DFT results

We ran vdW-DF-cx on tetragonal Cu2PtHf3 in P4/mmm (remark: doubtful: it includes the strain energy of another functional's geometry) and found that its formation energy from the elements is -0.41 eV per atom.